{"formula": "BeGeN2", "sg": "P-4m2", "case": "temperature: 300", "xc": "Boltzmann equation in r²SCAN+rVV10", "isotropically averaged lattice contribution to the thermal conductivity at 300 K (vdW-corrected r2SCAN) [W/mK]": 122.5, "lowest principal lattice thermal conductivity at 300 K from the phonon Boltzmann equation with r2SCAN force constants [W/mK]": 71.84, "ratio of largest to smallest principal lattice thermal conductivity at 300 K from the phonon Boltzmann equation at the r²SCAN level": 2.06, "average relative linewidth ⟨Γ/ω⟩ at 300 K from the r2SCAN phonon Boltzmann equation [%]": 0.20, "wave-like tunneling fraction of the lattice thermal conductivity at 300 K from the Boltzmann transport equation with r2SCAN [%]": 0.00}